compound  symmetry  functional  result
rock-salt lead selenide  -  DFT-LDA  cell volume 219.5 Å³; number of atoms in the cell 8
AgCrZr2  P4/mmm, tetragonal  N12  volume of the conventional unit cell (Z = 1) 73.07 Å³
Ni2Sn2TiZr  P-4m2, tetragonal  DFT (PBEsol)  unit cell volume (6 atoms) 106.7 Å³
beryllium pyrophosphate  C2/m, monoclinic  r²SCAN+rVV10  unit-cell volume (Z = 2) 276.3 Å³
TaWCrC  P-3m1  PET-OMat-S (machine-learned potential)  unit cell volume (8 atoms) 107.6 Å³; volume per atom 13.45 Å³
AuCu4Sb  F-43m  hybrid DFT (HSE06)  conventional cell volume (Z = 4) 353.6 Å³; volume per atom 14.73 Å³
Ba2FInO3  P4/nmm, tetragonal  DFT (r2SCAN)  cell volume (Z = 2) 243.0 Å³
magnesium germanium nitride  I-42d, tetragonal  vdW-DF  cell volume V 202.1 Å³; number of formula units Z 4
scheelite thulium vanadate  -  DFT (r2SCAN)  unit cell volume 271.9 Å³; number of formula units Z 4; volume per atom 11.33 Å³
Cl6KRbSn  P3m1, trigonal  hybrid DFT (HSE06)  cell volume V (Z = 1) 279.5 Å³
Ge2N4Sn  R3m, rhombohedral  DFT (PBE)  volume of the conventional unit cell (hexagonal axes) 478.2 Å³; number of atoms in the cell 42
B19 PtV  -  DFT (PBEsol)  cell volume V 55.37 Å³; number of formula units Z 2